Calculated properties

With PET-OMat-S (machine-learned potential), we obtain for Ta<sub>2</sub>CrMn<sub>2</sub>Co (C2/m, monoclinic) a conventional cell volume of 157.5 Å³, a number of formula units Z of 2 and a volume per atom of 13.13 Å³. With HSE06 hybrid DFT, we obtain for TiAg<sub>2</sub>Al (Fm-3m, cubic) a cell volume V of 263.8 Å³ and a number of atoms in the cell of 16.